Simulation summary

According to B3PW91, GaAl3P2Sb2 (R3m, rhombohedral) ([11-20]–[1-100] shear strain: +1.2%) has a calculated band gap of 0.86 eV.